Formula, Space group, Theory, Result
AlB2-type TaB2, P6/mmm, hybrid DFT (HSE06), unit cell volume (3 atoms) 27.20 Å³
cubic AlCuRh2, Fm-3m, DFT (r2SCAN), unit cell volume (Z = 4) 207.3 Å³
SnSiO4, C2221, MACE-MPA-0+D3(BJ) (machine-learned potential), volume of the conventional unit cell 382.9 Å³; number of formula units Z 4
trigonal Pb2AuNi, P-3m1, hybrid DFT (HSE06), unit-cell volume (Z = 1) 86.94 Å³
cubic TaAlO4, F-43m, PET-OMat-S (machine-learned potential), unit cell volume 579.8 Å³; number of formula units Z 4; volume per atom 24.16 Å³
tetragonal CdZnHfSc, P4mm, DFT-PBEsol, volume of the unit cell 76.34 Å³; number of atoms in the cell 4
orthorhombic GaAl2P2As, Imm2, DFT-PBE, conventional cell volume 260.8 Å³; number of formula units Z 2
tetragonal BiSr4Te2Br, I4/mmm, DFT (r2SCAN), conventional cell volume 600.6 Å³; number of formula units Z 2; volume per atom 37.54 Å³
SOBr2, P21/m, HSE06+D3(BJ), cell volume V 214.1 Å³; number of atoms in the cell 8; volume per atom 26.76 Å³
cubic Al4Sb3P, P-43m, PET-MAD-S 1.6+D3(BJ) (machine-learned potential), unit cell volume 212.9 Å³; number of formula units Z 1
triclinic Sn2HfSiO8, P-1, DFT-PBE, unit cell volume 125.8 Å³; number of formula units Z 1; volume per atom 10.48 Å³
orthorhombic ZnBa2O3, Pnma, rigid-ion Morse (force field), cell volume V 408.4 Å³; number of atoms in the cell 24
tetragonal Al2Cd3MgCa6, I4mm, DFT (r2SCAN), cell volume V 660.5 Å³; number of atoms in the cell 24
tetragonal MgBa4O5, I4/m, DFT-PBEsol, volume of the conventional unit cell 366.2 Å³; number of formula units Z 2
rhombohedral AuPt3, R3m, DFT (r2SCAN), "volume of the unit cell (hexagonal axes, Z = 21) 1329 Å³"
monoclinic Mo3NbS6Se2, Pm, PBE+D3(BJ), cell volume 217.8 Å³; number of atoms in the cell 12
rocksalt YN, -, revPBE, cell volume 119.8 Å³; number of atoms in the cell 8
trigonal In4PSb3, P3m1, DFT-PBEsol, unit cell volume (8 atoms) 257.6 Å³
CeZrSb, I4/mmm, DFT (r2SCAN), volume of the conventional unit cell 331.0 Å³; number of atoms in the cell 12
cubic TiZr, Pm-3m, DFT-PBE, unit cell volume 39.96 Å³; number of atoms in the cell 2
cubic SnPdTi6, Pm-3, DFT-PBEsol, volume of the conventional unit cell (Z = 1) 130.8 Å³; volume per atom 16.35 Å³
monoclinic C4H3ClN2, P21/c, PET-MAD-S 1.6+D3(BJ) (machine-learned potential), cell volume V (40 atoms) 460.3 Å³
ScBi2AlO6, R3, SevenNet-0 (machine-learned potential), "conventional cell volume (hexagonal axes, Z = 3) 379.8 Å³"
orthorhombic Ga3In2P3Te3, Pmm2, DFT-PBEsol, cell volume V 288.1 Å³; number of atoms in the cell 11
rhombohedral AlRh3Gd2, R-3m, MACE-MPA-0 (machine-learned potential), cell volume V (hexagonal axes) 331.6 Å³; number of atoms in the cell 18; volume per atom 18.42 Å³
orthorhombic Ca2Sr2NaB3N6, Fmmm, SevenNet-l3i5 (machine-learned potential), unit-cell volume 815.2 Å³; number of formula units Z 4
trigonal AlWN2, P3m1, SevenNet-0 (machine-learned potential), volume of the unit cell (Z = 1) 46.53 Å³
rock-salt VN, Fm-3m, DFT (r2SCAN), volume of the unit cell (Z = 4) 69.24 Å³
tetragonal Cu4Zr6TiSc, I4mm, PET-MAD-S 1.6 (machine-learned potential), unit cell volume (Z = 2) 449.3 Å³
monoclinic Ti2La2GeO9, C2/m, MACE-MPA-0 (machine-learned potential), volume of the unit cell 740.8 Å³; number of atoms in the cell 56; volume per atom 13.23 Å³
chalcopyrite MgSiAs2, I-42d, DFT-PBE, unit-cell volume (Z = 4) 385.7 Å³
orthorhombic AlB, Cmcm, DFT (r2SCAN), unit cell volume (Z = 4) 79.28 Å³; volume per atom 9.910 Å³